{"formula": "Ge5Si", "sg": "C2", "case": "neutral germanium monovacancy (V_Ge) (site 2 of 6), 48-site supercell, μ_Si at the Si-rich limit", "xc": "DFT-PBEsol", "formation energy [eV]": 2.69}
{"formula": "Li4Ni3Sn5O16", "sg": "P1", "case": "neutral O vacancy, O-rich", "xc": "r²SCAN+U", "formation energy [eV]": 1.23}
{"formula": "Co4InSe8", "sg": "F-43m", "case": "neutral indium antisite on the cobalt site (In_Co), 26-atom cell, chemical potentials of the pure elements", "xc": "r²SCAN+rVV10", "formation energy [eV]": -0.09}
{"formula": "Fe3Co8Ga5", "sg": "R-3m", "case": "neutral iron monovacancy (V_Fe) (site 1 of 2), 48-atom cell, chemical potentials of the pure elements", "xc": "DFT-r2SCAN", "formation energy [eV]": 3.16}
{"formula": "ZrMnPt2", "sg": "I4/mmm", "case": "neutral Mn vacancy, 32-atom cell, from the pure elements", "xc": "DFT-r2SCAN", "formation energy [eV]": 0.90}
{"formula": "W2Mo3S5Se5", "sg": "Cm", "case": "neutral selenium antisite on the molybdenum site (Se_Mo) (next to 1 S and 5 Se), 30-atom cell, chemical potentials of the pure elements", "xc": "r²SCAN+D3(BJ)", "formation energy [eV]": 5.75}
{"formula": "Cr3(PO4)2", "sg": "P21/c", "case": "neutral oxygen monovacancy (V_O), 4e site (0.22, 0.67, 0.82), under O-rich conditions", "xc": "r²SCAN+U", "formation energy [eV]": 4.39}
{"formula": "Fe5GaGe2", "sg": "I4/mmm", "case": "neutral germanium antisite on the gallium site (Ge_Ga), 32-atom cell, chemical potentials of the pure elements", "xc": "DFT-r2SCAN", "remark": "doubtful: it includes the strain energy of another functional's geometry", "formation energy [eV]": 0.41}